Compound & Symmetry & System & Method & Result \\
\hline
La5Rh2(100) surface & C2/c & terminated by La over Rh & r2SCAN & surface energy 0.8 J/m2 \\
Pt5AgZn4 & P4/mmm & - & r2SCAN & volume 15 Å³/atom \\
ZrPdCuGa & F-43m & - & r2SCAN & volume 16 Å³/atom \\
K2V3Br8 & C2/m & - & r2SCAN+U+rVV10 & volume 30 Å³/atom \\